Computed values

DFT (r2SCAN) run on Ca2Pt7Al12 [P-6] finished: σ_abs/V for a small spherical nanoparticle in water at λ = 400–700 nm = 19 μm²/μm³, σ_abs/V for a small spherical nanoparticle in water at λ = 700–1350 nm = 4.4 μm²/μm³
DFT (r2SCAN) run on Tb₂MgPd₂ [#127] finished: σ_abs/V for a small spherical nanoparticle in water at λ = 400–700 nm = 22 μm²/μm³, σ_abs/V for a small spherical nanoparticle in water at λ = 700–1350 nm = 5.2 μm²/μm³
DFT (r2SCAN) run on NbFeNi₂ [#139] finished: σ_abs/V for a small spherical nanoparticle in water at λ = 400–700 nm = 8.7 μm²/μm³, σ_abs/V for a small spherical nanoparticle in water at λ = 700–1350 nm = 3.9 μm²/μm³
DFT (r2SCAN) run on YCmO₄ [#166] finished: σ_abs/V for a small spherical nanoparticle in water at λ = 400–700 nm = 20 μm²/μm³, σ_abs/V for a small spherical nanoparticle in water at λ = 700–1350 nm = 13 μm²/μm³
DFT (r2SCAN) run on YPt₅ [#191] finished: σ_abs/V for a small spherical nanoparticle in water at λ = 400–700 nm = 15 μm²/μm³, σ_abs/V for a small spherical nanoparticle in water at λ = 700–1350 nm = 4.0 μm²/μm³
DFT (r2SCAN) run on Ca₃Mg₇Cu₂ [#166] finished: σ_abs/V for a small spherical nanoparticle in water at λ = 400–700 nm = 30 μm²/μm³, σ_abs/V for a small spherical nanoparticle in water at λ = 700–1350 nm = 2.1 μm²/μm³
DFT (r2SCAN) run on Ba₃Zn₉In₂ [#71] finished: σ_abs/V for a small spherical nanoparticle in water at λ = 400–700 nm = 15 μm²/μm³, σ_abs/V for a small spherical nanoparticle in water at λ = 700–1350 nm = 4.6 μm²/μm³
DFT (r2SCAN) run on Ca2Cu3Ga5 [P-4m2] finished: σ_abs/V for a small spherical nanoparticle in water at λ = 400–700 nm = 13 μm²/μm³, σ_abs/V for a small spherical nanoparticle in water at λ = 700–1350 nm = 4.1 μm²/μm³
DFT (r2SCAN) run on Ca₃Mg₂Cu₄ [#12] finished: σ_abs/V for a small spherical nanoparticle in water at λ = 400–700 nm = 37 μm²/μm³, σ_abs/V for a small spherical nanoparticle in water at λ = 700–1350 nm = 3.8 μm²/μm³
DFT (r2SCAN) run on Y2PdAl [Fm-3m] finished: σ_abs/V for a small spherical nanoparticle in water at λ = 400–700 nm = 21 μm²/μm³, σ_abs/V for a small spherical nanoparticle in water at λ = 700–1350 nm = 11 μm²/μm³
DFT (r2SCAN) run on Mg₁₅Zr [#187] finished: σ_abs/V for a small spherical nanoparticle in water at λ = 400–700 nm = 9.3 μm²/μm³, σ_abs/V for a small spherical nanoparticle in water at λ = 700–1350 nm = 2.2 μm²/μm³
DFT (r2SCAN) run on Y₈BSe₃S₄ [#166] finished: σ_abs/V for a small spherical nanoparticle in water at λ = 400–700 nm = 31 μm²/μm³, σ_abs/V for a small spherical nanoparticle in water at λ = 700–1350 nm = 14 μm²/μm³
r2SCAN+rVV10 run on La₂PtTe [#160] finished: σ_abs/V for a small spherical nanoparticle in water at λ = 400–700 nm = 10 μm²/μm³, σ_abs/V for a small spherical nanoparticle in water at λ = 700–1350 nm = 12 μm²/μm³
DFT (r2SCAN) run on Cr₄RuIr [#216] finished: σ_abs/V for a small spherical nanoparticle in water at λ = 400–700 nm = 8.0 μm²/μm³, σ_abs/V for a small spherical nanoparticle in water at λ = 700–1350 nm = 2.7 μm²/μm³
DFT (r2SCAN) run on PtAuZn₆ [#12] finished: σ_abs/V for a small spherical nanoparticle in water at λ = 400–700 nm = 15 μm²/μm³, σ_abs/V for a small spherical nanoparticle in water at λ = 700–1350 nm = 2.8 μm²/μm³
DFT (r2SCAN) run on Y₄PTeS₂ [#10] finished: σ_abs/V for a small spherical nanoparticle in water at λ = 400–700 nm = 25 μm²/μm³, σ_abs/V for a small spherical nanoparticle in water at λ = 700–1350 nm = 12 μm²/μm³
DFT (r2SCAN) run on Ca₂YSnN [#123] finished: σ_abs/V for a small spherical nanoparticle in water at λ = 400–700 nm = 11 μm²/μm³, σ_abs/V for a small spherical nanoparticle in water at λ = 700–1350 nm = 4.7 μm²/μm³
DFT (r2SCAN) run on SrNiAl4Si2 [P4/mmm] finished: σ_abs/V for a small spherical nanoparticle in water at λ = 400–700 nm = 8.9 μm²/μm³, σ_abs/V for a small spherical nanoparticle in water at λ = 700–1350 nm = 4.5 μm²/μm³
r2SCAN+rVV10 run on Ba₃Pd₂As₄ [#12] finished: σ_abs/V for a small spherical nanoparticle in water at λ = 400–700 nm = 14 μm²/μm³, σ_abs/V for a small spherical nanoparticle in water at λ = 700–1350 nm = 4.6 μm²/μm³
DFT (r2SCAN) run on MgPt₉Sn₂ [#123] finished: σ_abs/V for a small spherical nanoparticle in water at λ = 400–700 nm = 11 μm²/μm³, σ_abs/V for a small spherical nanoparticle in water at λ = 700–1350 nm = 2.9 μm²/μm³
DFT (r2SCAN) run on Ba₂Cu₃InGe₄ [#115] finished: σ_abs/V for a small spherical nanoparticle in water at λ = 400–700 nm = 15 μm²/μm³, σ_abs/V for a small spherical nanoparticle in water at λ = 700–1350 nm = 8.5 μm²/μm³
DFT (r2SCAN) run on Sr₂Au₇In₂ [#12] finished: σ_abs/V for a small spherical nanoparticle in water at λ = 400–700 nm = 28 μm²/μm³, σ_abs/V for a small spherical nanoparticle in water at λ = 700–1350 nm = 4.3 μm²/μm³
DFT (r2SCAN) run on TaPd6In [P4/mmm] finished: σ_abs/V for a small spherical nanoparticle in water at λ = 400–700 nm = 9.6 μm²/μm³, σ_abs/V for a small spherical nanoparticle in water at λ = 700–1350 nm = 2.2 μm²/μm³
DFT (r2SCAN) run on PaRu₃ [#221] finished: σ_abs/V for a small spherical nanoparticle in water at λ = 400–700 nm = 15 μm²/μm³, σ_abs/V for a small spherical nanoparticle in water at λ = 700–1350 nm = 2.3 μm²/μm³
DFT (r2SCAN) run on Ba₂Pd₄In₃Sb [#115] finished: σ_abs/V for a small spherical nanoparticle in water at λ = 400–700 nm = 32 μm²/μm³, σ_abs/V for a small spherical nanoparticle in water at λ = 700–1350 nm = 4.5 μm²/μm³
DFT (r2SCAN) run on Ba₂Mg [#123] finished: σ_abs/V for a small spherical nanoparticle in water at λ = 400–700 nm = 36 μm²/μm³, σ_abs/V for a small spherical nanoparticle in water at λ = 700–1350 nm = 10 μm²/μm³
DFT (r2SCAN) run on BaPdZn₂Ga [#123] finished: σ_abs/V for a small spherical nanoparticle in water at λ = 400–700 nm = 15 μm²/μm³, σ_abs/V for a small spherical nanoparticle in water at λ = 700–1350 nm = 5.2 μm²/μm³
DFT (r2SCAN) run on YFe4B2 [Cmmm] finished: σ_abs/V for a small spherical nanoparticle in water at λ = 400–700 nm = 16 μm²/μm³, σ_abs/V for a small spherical nanoparticle in water at λ = 700–1350 nm = 4.5 μm²/μm³
DFT (r2SCAN) run on Ni₃Cu₂ [#166] finished: σ_abs/V for a small spherical nanoparticle in water at λ = 400–700 nm = 16 μm²/μm³, σ_abs/V for a small spherical nanoparticle in water at λ = 700–1350 nm = 3.3 μm²/μm³
DFT (r2SCAN) run on Cu₁₅Al₄Si [#123] finished: σ_abs/V for a small spherical nanoparticle in water at λ = 400–700 nm = 24 μm²/μm³, σ_abs/V for a small spherical nanoparticle in water at λ = 700–1350 nm = 1.6 μm²/μm³
DFT (r2SCAN) run on Ca₂Ir₂InSn₃ [#8] finished: σ_abs/V for a small spherical nanoparticle in water at λ = 400–700 nm = 17 μm²/μm³, σ_abs/V for a small spherical nanoparticle in water at λ = 700–1350 nm = 6.9 μm²/μm³
DFT (r2SCAN) run on Y2ScRu2 [Immm] finished: σ_abs/V for a small spherical nanoparticle in water at λ = 400–700 nm = 13 μm²/μm³, σ_abs/V for a small spherical nanoparticle in water at λ = 700–1350 nm = 5.1 μm²/μm³